First-principles data

At the r²SCAN level, K₆TlF₁₂ (space group R3̄) shows an effective density of states in the valence band at room temperature of 1.9e+21 cm⁻³, an energy separation to the next valence band of the same spin of 0.00 eV and a depth of the opposite-spin valence-band top below the VBM of 0.01 eV. According to r2SCAN+rVV10, RbPuVS₄ (space group P2₁/m) has an effective density of states in the valence band at room temperature of 5.5e+20 cm⁻³, an energy separation to the next valence band of the same spin of 0.00 eV and a depth of the opposite-spin valence-band top below the VBM of 1.64 eV. According to r2SCAN+U+rVV10, CoOF₃ (space group C2/m) has an effective density of states in the valence band at room temperature of 2e+21 cm⁻³ and an energy separation to the next valence band of the same spin of 0.02 eV. According to r2SCAN+U, Mg₃Ni₃MnO₈ (space group R3̄m) has an effective density of states in the valence band at room temperature of 1.9e+20 cm⁻³, an energy separation to the next valence band of the same spin of 0.00 eV and a depth of the opposite-spin valence-band top below the VBM of 0.45 eV. According to r2SCAN+U, Mn₆O₇F₅ (space group Amm2) has an effective density of states in the valence band at room temperature of 2.7e+20 cm⁻³, an energy separation to the next valence band of the same spin of 0.14 eV and a depth of the opposite-spin valence-band top below the VBM of 0.20 eV. According to r2SCAN+U, V(PO₄)(OH) (space group P1̄) has an effective density of states in the valence band at room temperature of 1.5e+20 cm⁻³, an energy separation to the next valence band of the same spin of 0.27 eV and a depth of the opposite-spin valence-band top below the VBM of 1.00 eV. According to r²SCAN, CuMg₃₀ZnO₃₂ (space group P4/mmm) has an effective density of states in the valence band at room temperature of 5.3e+20 cm⁻³, an energy separation to the next valence band of the same spin of 1.43 eV and a depth of the opposite-spin valence-band top below the VBM of 0.54 eV. According to r2SCAN+U, TiVO₄ (space group P2₁/c) has an effective density of states in the valence band at room temperature of 6.1e+20 cm⁻³, an energy separation to the next valence band of the same spin of 0.00 eV and a depth of the opposite-spin valence-band top below the VBM of 1.23 eV. At the r2SCAN+rVV10 level, Li₂SrNpCl₈ (space group P2/m) shows an effective density of states in the valence band at room temperature of 4.6e+20 cm⁻³, an energy separation to the next valence band of the same spin of 0.00 eV and a depth of the opposite-spin valence-band top below the VBM of 0.58 eV. According to r²SCAN, Cs₂PdPu₃O₁₂ (space group C2/m) has an effective density of states in the valence band at room temperature of 1e+19 cm⁻³, an energy separation to the next valence band of the same spin of 0.52 eV and a depth of the opposite-spin valence-band top below the VBM of 1.01 eV. At the r2SCAN+rVV10 level, NaCeSe₄ (space group P4/nbm) shows an effective density of states in the valence band at room temperature of 1.7e+20 cm⁻³, an energy separation to the next valence band of the same spin of 0.00 eV and a depth of the opposite-spin valence-band top below the VBM of 0.45 eV. According to r2SCAN+U, Tl₃UCl₇ (space group P1) has an effective density of states in the valence band at room temperature of 9.2e+19 cm⁻³, an energy separation to the next valence band of the same spin of 0.06 eV and a depth of the opposite-spin valence-band top below the VBM of 0.61 eV. According to r2SCAN+rVV10, C₂₀H₁₆Br₂CuN₈O₈ (space group P1̄) has an effective density of states in the valence band at room temperature of 3.5e+20 cm⁻³, an energy separation to the next valence band of the same spin of 0.15 eV and a depth of the opposite-spin valence-band top below the VBM of 0.03 eV. According to r²SCAN, AgCuInCl₆ (space group C2) has an effective density of states in the valence band at room temperature of 2.2e+19 cm⁻³, an energy separation to the next valence band of the same spin of 0.56 eV and a depth of the opposite-spin valence-band top below the VBM of 0.24 eV. According to r2SCAN+U+rVV10, KCr2Cl6 (space group P-31m) has an effective density of states in the valence band at room temperature of 1.3e+21 cm⁻³, an energy separation to the next valence band of the same spin of 1.76 eV and a depth of the opposite-spin valence-band top below the VBM of 2.79 eV.